DFT results

SnBa₃S₄ (Pmm2) was studied in r2SCAN meta-GGA (remark: signs depend on the cell's orientation), where its NLO coefficient d31 equals -155 pm/V, its NLO coefficient d33 equals -22.5 pm/V and its NLO coefficient d32 equals -0.07 pm/V.

Within r2SCAN meta-GGA, Hg₂MgS₃ (Imm2) (remark: signs depend on the cell's orientation) is found to have a NLO coefficient d31 of -35.4 pm/V, a NLO coefficient d32 of 35.0 pm/V and a NLO coefficient d33 of 2.32 pm/V.

Within r2SCAN meta-GGA, AlMg₂AgSe₄ (I4̄2m) (remark: signs depend on the cell's orientation) is found to have a NLO coefficient d14 of -4.97 pm/V.

Within r2SCAN meta-GGA, Zn3Al2SeS5 (R3) (remark: signs depend on the cell's orientation) is found to have a NLO coefficient d31 of -3.74 pm/V, a NLO coefficient d33 of 2.93 pm/V, a NLO coefficient d11 of -2.07 pm/V and a NLO coefficient d22 of -0.08 pm/V.

SiSeS (Ima2) was studied in r2SCAN meta-GGA (remark: signs depend on the cell's orientation), where its NLO coefficient d32 equals 1.05 pm/V, its NLO coefficient d33 equals -0.55 pm/V and its NLO coefficient d31 equals -0.33 pm/V.

B₈O (Cm) was studied in r2SCAN meta-GGA (remark: signs depend on the cell's orientation), where its NLO coefficient d33 equals -7.00 pm/V, its NLO coefficient d32 equals 5.95 pm/V, its NLO coefficient d12 equals -2.66 pm/V, its NLO coefficient d13 equals 2.23 pm/V, its NLO coefficient d11 equals 1.06 pm/V and its NLO coefficient d31 equals 0.01 pm/V.

Ag₂KPS₄ (I4̄2m) was studied in r2SCAN meta-GGA (remark: signs depend on the cell's orientation), where its NLO coefficient d14 equals -15.6 pm/V.

Within r2SCAN meta-GGA, Ca₂Ba₂SbAsO (I4mm) (remark: signs depend on the cell's orientation) is found to have a NLO coefficient d31 of -14.7 pm/V and a NLO coefficient d33 of 2.32 pm/V.

Within r2SCAN meta-GGA, B₂SeS₂ (I4₁md) (remark: signs depend on the cell's orientation) is found to have a NLO coefficient d33 of 3.76 pm/V and a NLO coefficient d31 of 2.39 pm/V.